At the PBEsol+DMFT at 600 K with a fixed double counting, paramagnetic level, Ti6Ni7Al16 (Fm-3m) shows a paramagnet's gap by DMFT of 0.0 eV, a mass enhancement by DMFT of 1.16, an electronic heat capacity coefficient γ by DMFT, per formula unit of 30.1 mJ/(mol K²), an instantaneous local moment by DMFT of 1.659 μB and a lasting local moment by DMFT of 0.14 μB.

At the r2SCAN+DMFT at 600 K with a fixed double counting, paramagnetic level, Ta2MnC (P63/mmc) (double counting: fixed, bands: r2scan, kelvin: 600) shows a paramagnet's gap by DMFT of 0.0 eV, a lasting local moment by DMFT of 3.08 μB and an instantaneous local moment by DMFT of 3.39 μB.

According to r2SCAN+DMFT at 600 K with a fixed double counting, paramagnetic, NiCoSe4 (P2/m) (double counting: fixed, bands: r2scan, kelvin: 600) has a paramagnet's gap by DMFT of 0.0 eV, a paramagnet's largest lasting local moment along one axis by DMFT of 0.54 μB and a largest instantaneous local moment along one axis by DMFT of 1.44 μB.

According to r2SCAN+DMFT at 600 K with a fixed double counting, paramagnetic, ScZr2NbFe8 (R3m) has a paramagnet's gap by DMFT of 0.0 eV, a largest instantaneous local moment along one axis by DMFT of 1.98 μB and a paramagnet's largest lasting local moment along one axis by DMFT of 0.83 μB.